Within DFT (r2SCAN), SrYAgS3 (Pnma) is found to have a ⟨q_Bader⟩(Ag) of 0.20 e, a ⟨q_Bader⟩(Sr) of 1.57 e, a ⟨q_Bader⟩(Y) of 2.02 e and a ⟨q_Bader⟩(S) of -1.26 e. Within DFT (r2SCAN), Ag3PoF7 (Cm) is found to have a ⟨q_Bader⟩(Ag) of 0.79 e, a ⟨q_Bader⟩(Po) of 2.79 e and a ⟨q_Bader⟩(F) of -0.74 e. Within DFT (r2SCAN), Ni6Sb (R-3m) is found to have a ⟨q_Bader⟩(Ni) of -0.06 e and a ⟨q_Bader⟩(Sb) of 0.36 e. Within DFT (r2SCAN), HfCu12 (I4/mmm) is found to have a ⟨q_Bader⟩(Hf) of 1.77 e and a ⟨q_Bader⟩(Cu) of -0.15 e. Within DFT (r2SCAN), Rb4Au3Cd (Pmm2) is found to have a ⟨q_Bader⟩(Rb) of 0.72 e, a ⟨q_Bader⟩(Au) of -0.87 e and a ⟨q_Bader⟩(Cd) of -0.29 e. MgPt3 (Cmmm) was studied in DFT (r2SCAN), where its ⟨q_Bader⟩(Mg) equals 1.64 e and its ⟨q_Bader⟩(Pt) equals -0.55 e. Within DFT (r2SCAN), TiRhPdCu (F-43m) is found to have a ⟨q_Bader⟩(Ti) of 1.55 e, a ⟨q_Bader⟩(Rh) of -0.82 e, a ⟨q_Bader⟩(Pd) of -0.74 e and a ⟨q_Bader⟩(Cu) of 0.01 e. Within DFT (r2SCAN), RaY2PdO5 (P4/mbm) is found to have a ⟨q_Bader⟩(Ra) of 1.56 e, a ⟨q_Bader⟩(Y) of 2.20 e, a ⟨q_Bader⟩(Pd) of 0.73 e and a ⟨q_Bader⟩(O) of -1.34 e.